We ran G0W0@r²SCAN on InAl2N3 [Cmc21] and found that its computed direct–fundamental quasiparticle gap difference (G₀W₀, electron–hole interaction neglected) is 0.00 eV.

When C20H19O4NS [P1] is calculated with G0W0@r²SCAN, the computed direct–fundamental quasiparticle gap difference (G₀W₀, electron–hole interaction neglected) is 0.01 eV.